| formula | space group | case | functional | magnetic ions' share of the states at the poorer edge of that gap [%] |
|---|---|---|---|---|
| FeTiO3 | Cc | - | PBEsol+DMFT at 600 K | 8 |
| In2Cr2O7 | C2/m | double counting: following, bands: r2scan, kelvin: 600 | r2SCAN+DMFT at 600 K | 72 |